[r2SCAN+rVV10] AlMg₂BiTe₂ (No. 156): volume of the unit cell (Z = 1) = 197.0 Å³